formula & space group & system & method & result \\
\hline
R-3m RbTmS2(0001) on Cmc21 Gd3GaO6(110) & - & - & r2SCAN+rVV10 & work of separation 0.559 J/m²; shortest distance across 2.68 Å; interface dipole -1.11 eV \\
Cs$_{2}$NiO$_{2}$ & I4/mmm, no. 139 & - & HSE & sizes of the largest moments within atomic spheres (Ni) 1.41 μB; sizes of the largest moments within atomic spheres (O) 0.26 μB \\
tetragonal GeO$_{2}$ & - & oxygen vacancy paired with fluorine on the oxygen site & r²SCAN & transition level above valence band (+3/+1) 1.16 eV; transition level above valence band (+1/0) 2.75 eV \\
Mg2HfS4 & P4122 & - & r²SCAN & field gradient Vzz (Hf) -1.75 ×10²¹ V/m²; field gradient's asymmetry (Hf) 0.72; quadrupole coupling size (Hf) 143 MHz; highest NQR line (Hf) 28.9 MHz \\